DFT results

Compound; Symmetry; Theory; Result
ordered Co₂Si₀.₅Ge₀.₅; Pmn2₁; SevenNet-l3i5 (machine-learned potential); "volume of the unit cell 133.9 Å³; number of atoms in the cell 12"
Ba₅Mn₅O₁₃; P4/m; r²SCAN; "volume of the unit cell (Z = 1) 314.1 Å³; volume per atom 13.65 Å³"